Simulation summary

[optB88-vdW] HfTiSn (I4mm): volume of the unit cell (6 atoms) = 123.4 Å³
[r2SCAN+rVV10] alpha-HgI2 (P4_2/nmc): volume of the unit cell (Z = 2) = 241.4 Å³, volume per atom = 40.23 Å³
[DFT (r2SCAN)] orthorhombic MnRh3 (Pmmn): volume of the unit cell (Z = 2) = 110.1 Å³
[MACE-MPA-0 (machine-learned potential)] rhombohedral BiSb3 (R-3m): volume of the unit cell (hexagonal axes) = 809.8 Å³, number of formula units Z = 6
[DFT (r2SCAN)] cubic Ba2InOsO6 (Fm-3m): volume of the unit cell = 558.8 Å³, number of formula units Z = 4
[hybrid DFT (HSE06)] orthorhombic Cu2CdSiS2Te2 (Fmm2): volume of the unit cell = 755.3 Å³, number of atoms in the cell = 32
[DFT (r2SCAN)] tetragonal Zn2GeO4 (I-42d): volume of the unit cell (28 atoms) = 337.1 Å³, volume per atom = 12.04 Å³
[SOGGA] monoclinic In3GaPSb3 (Pm): volume of the unit cell = 242.4 Å³, number of formula units Z = 1
[r2SCAN+U] monoclinic BaTi2O4 (P2/c): volume of the unit cell = 205.0 Å³, number of formula units Z = 2, volume per atom = 14.64 Å³
[DFT (r2SCAN)] ilmenite-type NiMnO3 (R-3): volume of the unit cell (hexagonal axes) = 279.0 Å³, number of atoms in the cell = 30
[SevenNet-l3i5 (machine-learned potential)] KRuF6 (R-3): volume of the unit cell (hexagonal axes, Z = 3) = 470.2 Å³, volume per atom = 19.59 Å³
[DFT-PBEsol] Heusler FeCo2Ge (Fm-3m): volume of the unit cell = 180.3 Å³, number of atoms in the cell = 16